[EAM (force field)] Zr2Co2Ni (space group Immm): conventional cell volume = 150.8 Å³, number of atoms in the cell = 10
[rev-vdW-DF2] B2NAs (space group P-6m2): conventional cell volume (4 atoms) = 53.46 Å³
[MACE-MPA-0 (machine-learned potential)] rocksalt AgCl (space group Fm-3m): conventional cell volume (Z = 4) = 178.1 Å³, volume per atom = 22.26 Å³
[DFT-r2SCAN] γ-CuBr (space group F-43m): conventional cell volume (8 atoms) = 181.0 Å³, volume per atom = 22.62 Å³
[MACE-MPA-0 (machine-learned potential)] Zr2SnO3 (space group P-6m2) (remark: doubtful: it relaxed to a cell whose proportions differ from the given one's by over 8%): conventional cell volume = 102.9 Å³, number of formula units Z = 1, volume per atom = 17.15 Å³
[DFT-PBE] SmScO3 (space group Pnma): conventional cell volume = 258.6 Å³, number of formula units Z = 4
[DFT-r2SCAN] BaCaMnO4 (space group I4mm): conventional cell volume = 185.4 Å³, number of atoms in the cell = 14
[DFT-r2SCAN] Sc3MoN5 (space group P1): conventional cell volume = 111.1 Å³, number of atoms in the cell = 9
[r2SCAN+rVV10] KPrTe4 (space group P4/nbm): conventional cell volume = 420.0 Å³, number of formula units Z = 2
[SevenNet-0 (machine-learned potential)] TiFeCoNi (space group P4mm): conventional cell volume = 49.08 Å³, number of formula units Z = 1
[PET-OMat-S+D3(BJ) (machine-learned potential)] Li4NCl (space group R-3m): conventional cell volume (hexagonal axes) = 211.4 Å³, number of formula units Z = 3
[rev-vdW-DF2] ZrHfSe2Te2 (space group P2/m): conventional cell volume = 170.6 Å³, number of formula units Z = 1, volume per atom = 28.44 Å³
[PET-OMat-S (machine-learned potential)] Be2ZnCd2SSe4 (space group Cm): conventional cell volume (Z = 2) = 448.4 Å³
[DFT-r2SCAN] AgInSTe (space group I212121): conventional cell volume = 463.2 Å³, number of atoms in the cell = 16, volume per atom = 28.95 Å³
[MACE-MPA-0+D3(BJ) (machine-learned potential)] KYS2 (space group R-3m): conventional cell volume (hexagonal axes, Z = 3) = 302.5 Å³
[EAM (force field)] Co2PdPt4 (space group I4mm): conventional cell volume (Z = 2) = 193.2 Å³, volume per atom = 13.80 Å³